First-principles data

## ZrOS in P213
r²SCAN results
electron Fröhlich coupling constant α: 1.40
binding energy of the large electron polaron: 85.0 meV
Fröhlich αh: 1.25
large hole polaron binding energy: 76.1 meV
effective mass of the large hole polaron: 1.478 m_e